formula, symmetry, case, functional, remark, formation energy from the elements [eV atom⁻¹], measured
Nb2Cr3Co, R-3m, -, AM05, doubtful: it includes the strain energy of another functional's geometry, -0.06, -
Ca3UO6 (tricalcium uranate), P21/c, -, r2SCAN meta-GGA, -, -3.40, "Ca3UO6 (phase not stated): formation enthalpy = -3305.4 kJ/mol (298.15 K, solution calorimetry)"
Sc2InYN4, C2/m, -, PET-OMat-S (machine-learned potential), -, -1.33, -
HoAu2, I4/mmm, -, rVV10, -, -0.90, -
Nb6PdPt, Pm-3, -, SCAN, doubtful: it includes the strain energy of another functional's geometry, -0.41, -
Ba2Ag2AsP, P-6m2, -, r²SCAN+rVV10, -, -0.92, -
MgB12 (magnesium dodecaboride), -, two-dimensional structure, DFT-LDA, doubtful: it includes the strain energy of another functional's geometry, 1.12, -
Hf3Ge2, P4/mbm, -, SCAN, -, -0.76, -
RbErBeSe3, Cmcm, -, r²SCAN+rVV10, -, -1.64, -
SrAg2Te2, I4/mmm, -, r2SCAN meta-GGA, -, -0.80, -
MgInAlSnSb4, I-4, -, r2SCAN meta-GGA, -, -0.24, -
Ti4PdCu, Cmmm, -, MS-PBEl, doubtful: it includes the strain energy of another functional's geometry, -0.31, -